Calculated properties

Hf6Rh7Ga16 in Fm-3m
functional: r2SCAN meta-GGA
modulus of rigidity: 55 GPa

C$_4$H$_8$BNaO$_4$ in C2/c
functional: r²SCAN+rVV10
modulus of rigidity: 7.2 GPa
elastic modulus: 18.6 GPa
Poisson's coefficient ν: 0.28
ρ: 1.65 g/cm³
bulk modulus (K): 11.4 GPa
universal elastic anisotropy (A$_U$): 4.8

Sc$_3$RuRh$_2$Ga$_3$ in P$\bar{6}$2m
functional: r2SCAN meta-GGA
modulus of rigidity: 31.8 GPa
elastic modulus: 88.3 GPa
Poisson's coefficient ν: 0.39
ρ: 7.28 g/cm³
bulk modulus (K): 121 GPa
universal elastic anisotropy (A$_U$): 1.5

Hf6N2Po in C2221
functional: r2SCAN meta-GGA
modulus of rigidity: 64 GPa
elastic modulus: 167 GPa

KBa$_2$Mn$_2$As$_3$ in Cmcm
functional: r2SCAN meta-GGA
modulus of rigidity: 20 GPa
elastic modulus: 51 GPa

MgMnRh$_4$Ga$_2$ in P4/mmm
functional: r2SCAN meta-GGA
modulus of rigidity: 92.7 GPa
elastic modulus: 238 GPa
Poisson's coefficient ν: 0.29
ρ: 9.52 g/cm³
bulk modulus (K): 186 GPa
universal elastic anisotropy (A$_U$): 0.23

La$_8$SiTe$_4$S$_3$ in R$\bar{3}$m
functional: r²SCAN+rVV10
modulus of rigidity: 36.7 GPa
elastic modulus: 93.3 GPa
Poisson's coefficient ν: 0.27
ρ: 6.03 g/cm³
bulk modulus (K): 67.4 GPa
universal elastic anisotropy (A$_U$): 1.9

Rb$_2$PaUS$_6$ in Fm$\bar{3}$m
functional: r²SCAN+rVV10
modulus of rigidity: 34.5 GPa
elastic modulus: 88.6 GPa
Poisson's coefficient ν: 0.28
ρ: 4.88 g/cm³
bulk modulus (K): 68.5 GPa
universal elastic anisotropy (A$_U$): 1.9

scheelite-type sodium gadolinium double tungstate in I$\bar{4}$
functional: r2SCAN meta-GGA
modulus of rigidity: 35.5 GPa
elastic modulus: 93.2 GPa
Poisson's coefficient ν: 0.31
ρ: 7.25 g/cm³
bulk modulus (K): 82.1 GPa
universal elastic anisotropy (A$_U$): 0.77

C$_6$H$_8$N$_{10}$ in P2$_1$/c
functional: r²SCAN+rVV10
modulus of rigidity: 11.2 GPa
elastic modulus: 27.9 GPa
Poisson's coefficient ν: 0.25
ρ: 1.62 g/cm³
bulk modulus (K): 8.1 GPa
universal elastic anisotropy (A$_U$): 11

CuSc$_6$Se$_3$S$_2$ in C2/m
functional: r2SCAN meta-GGA
modulus of rigidity: 54.9 GPa
elastic modulus: 136 GPa
Poisson's coefficient ν: 0.23
ρ: 4.55 g/cm³
bulk modulus (K): 85.3 GPa
universal elastic anisotropy (A$_U$): 0.46

Sc2PtZn in P4/mmm
functional: r2SCAN meta-GGA
modulus of rigidity: 51.3 GPa
elastic modulus: 134 GPa
Poisson's coefficient ν: 0.31
ρ: 8.13 g/cm³
bulk modulus (K): 116 GPa
universal elastic anisotropy (A$_U$): 0.80